First-principles data

formula  case  functional  calculated gap between filled and empty levels [eV]  net spin moment of the cell [μB]  largest spin moment on one atom [μB]
monoclinic Ag2CO3  substitutional Pt impurity at the Ag site, 1 in 12  DFT-HSE06  1.175  1  0.485